Simulation summary

Calculations on orthorhombic CrVO<sub>4</sub> with r2SCAN+U yield a maximum altermagnetic spin splitting of 0.11 eV, an average AM spin splitting of 0.021 eV and an energy of the lowest non-altermagnetic order relative to the lowest altermagnetic order of 2.2 meV per magnetic atom.
Calculations on CrSbO3 (Pnma) with r2SCAN+U yield a maximum altermagnetic spin splitting of 0.22 eV, an average AM spin splitting of 0.045 eV and an energy of the lowest non-altermagnetic order relative to the lowest altermagnetic order of 0.7 meV per magnetic atom.